DFT results

Sn$_2$Au$_3$Co$_3$ in Pm; HSE12s; total spin moment 0.00 μB per formula unit
MnSr$_2$O$_3$ in Immm; DFT-LDA; total spin moment 3.26 μB per formula unit
BeThLaSi$_3$ in C222$_1$; r²SCAN+rVV10; total spin moment 0.00 μB per formula unit
BiCoZr$_2$ in P2$_1$/m; r²SCAN; total spin moment 0.00 μB per formula unit